DFT results

According to HSE06 hybrid DFT, a Ni-for-Te substitution in glassy Te33.33O66.67 (site-averaged) (remark: this method missed its lab check; a learned potential made the glass) has an ε_vert(+1→0) − E_VBM of 1.92 eV, a vertical defect level below E_c, charge state +1 to 0 of 2.00 eV, an ε_vert(-1→-2) − E_VBM of 2.04 eV and a vertical defect level below E_c, charge state -1 to -2 of 1.88 eV.
At the HSE06 hybrid DFT level, interstitial C in glassy Al50N50 (site-averaged) (remark: this method missed its lab check in oxides; a learned potential made the glass) shows an ε_vert(+3→+2) − E_VBM of 1.42 eV, a vertical defect level below E_c, charge state +3 to +2 of 2.14 eV, an ε_vert(+2→+1) − E_VBM of 3.06 eV, a vertical defect level below E_c, charge state +2 to +1 of 0.46 eV, an ε_vert(+1→+2) − E_VBM of 0.38 eV and a vertical defect level below E_c, charge state +1 to +2 of 3.14 eV.
According to HSE06 hybrid DFT, W on Ti's site in amorphous SrTiO3 (mean over sites) (remark: this method missed its lab check; a learned potential made the glass) has an ε_vert(-1→0) − E_VBM of 3.16 eV and a vertical defect level below E_c, charge state -1 to 0 of 1.69 eV.
At the HSE06 hybrid DFT level, a Sb-for-Al substitution in glassy La20Al20O60 (site-averaged) (remark: this method missed its lab check; a learned potential made the glass) shows an ε_vert(0→+1) − E_VBM of 0.54 eV, a vertical defect level below E_c, charge state 0 to +1 of 4.74 eV, an ε_vert(-1→0) − E_VBM of 2.11 eV and a vertical defect level below E_c, charge state -1 to 0 of 3.16 eV.